Simulation summary

When VW$_5$Mo$_2$ (I4/mmm) is calculated with DFT-r2SCAN, the absorption of a small sphere in water (400 to 700 nm) is 10 μm²/μm³ and the absorption of a small sphere in water (700 to 1350 nm) is 4.2 μm²/μm³.
When D0a TiCu$_3$ is calculated with DFT-r2SCAN, the bulk modulus is 159 GPa.
We ran r2SCAN+U on the Ba$_3$Mo$_2$O$_2$(PO$_4$)$_4$(010) surface (P$\bar{1}$) (top layer O, then O and Ba$_2$O$_2$) and found that its filled surface states above valence top is 0.24 eV and its tensile surface stress averaged over directions is -0.1 N/m.
When ordered W$_{0.75}$Mo$_{0.25}$Se$_{0.5}$S$_{1.5}$ (P3m1) is calculated with DFT-r2SCAN (remark: signs depend on the cell's orientation), the second-harmonic coefficient (d33) is -2.06 pm/V, the second-harmonic coefficient (d31) is -1.97 pm/V and the second-harmonic coefficient (d22) is -0.99 pm/V.
When O vacancy in Na4MgTeO6 (C2) (site 4c at 0.23 0.48 0.3) is calculated with DFT-HSE06 (remark: further charges may be stable), the transition level above valence band (+2/+1) is 2.05 eV, the transition level below conduction band (+2/+1) is 2.55 eV, the transition level above valence band (+1/0) is 2.48 eV and the transition level below conduction band (+1/0) is 2.12 eV.
We ran r2SCAN+U on Nd2Cu2O5 (Pbam) and found that its formation energy is -2.40 eV per atom.
We ran DFT-r2SCAN on HfCu$_5$Al$_7$ (Imm2) and found that its states at the Fermi level is 0.22 per eV per atom.
When a neutral O interstitial in Ga4Al3As7 (C2) (28-atom cell, from the pure elements) is calculated with MACE-MPA-0+D3(BJ) (machine-learned potential), the formation energy is -1.87 eV.
We ran DFT-PBEsol on LiHfPtTl (F$\bar{4}$3m) and found that its electron effective mass is 1.23 electron masses.
We ran r2SCAN with HSE06 band edges on O vacancy in ThOSe (P4/nmm) (in the growth that favours it most) (remark: further charges may be stable) and found that its formation energy with Fermi level in mid gap is -0.53 eV.
We ran r2SCAN+rVV10 on TiN(001) deposited on CaTiO$_3$(001) and found that its spacing is 1.85 Å.
When RaSrSi2N4 (P21/c) is calculated with r2SCAN+rVV10, the formation energy is -1.39 eV per atom.
When K2MnSe2 (Ibam) is calculated with r2SCAN+rVV10, the calculated least direct gap is 2.73 eV.
We ran r2SCAN+rVV10 on glassy silicon titanium tellurium oxide (Si/(Si+Ti+Te) = 0.35, Ti/(Si+Ti+Te) = 0.07) (remark: a learned potential made the glass) and found that its harmonic heat capacity (500 K) is 0.539 J/(g K) and its harmonic heat capacity (600 K) is 0.562 J/(g K).
We ran r2SCAN+rVV10 on MgMnSe$_2$ (R3m) and found that its mean phonon frequency (Mg) is 254 cm-1, its mean phonon frequency (Mn) is 161 cm-1 and its mean phonon frequency (Se) is 137 cm-1.
We ran DFT-r2SCAN on V6CrNi (Cmmm) and found that its permittivity at 633 nm (ε1) is -6.3 and its permittivity at 633 nm (ε2) is 29.